Calculated properties

* GaAlN2 (Cm): SevenNet-0 (machine-learned potential) cell volume 178.5 Å³, number of formula units Z 4, volume per atom 11.16 Å³
* MgZn2Hg2Te5 (Imm2): PBEsol cell volume (20 atoms) 631.5 Å³, volume per atom 31.58 Å³